First-principles data

LaPt2B2C (I4/mmm); r2SCAN meta-GGA; cell volume V 162.1 Å³; number of atoms in the cell 12
C8H12N2NiO4S2 (P2_1); r2SCAN+rVV10; cell volume V 568.4 Å³; number of formula units Z 2; volume per atom 9.800 Å³